Calculated properties

RaCd2Sb2 (P-3m1) / HSE06 (remark: without LO-TO splitting) / highest optical phonon frequency at Γ: 132 cm^-1
Nd1 Pt5 (P6/mmm) / r²SCAN (remark: without LO-TO splitting) / highest optical phonon frequency at Γ: 228 cm^-1